DFT results

When B2Al2NP3 (space group P3m1) (under uniaxial strain of +0.5% in the [11-20] direction) is calculated with r2SCAN+D3(BJ), the density of states within about 0.2 eV of the Fermi energy is 0.039 states/eV per atom.